Computed values

Task: estimate the r2SCAN+rVV10 result for spinel Y2CdS4 (Fd-3m).
Answer: root-mean-square displacement of Y along one axis at 0 K 0.042 Å, root-mean-square displacement of Cd along one axis at 0 K 0.043 Å and root-mean-square displacement of S along one axis at 0 K 0.052 Å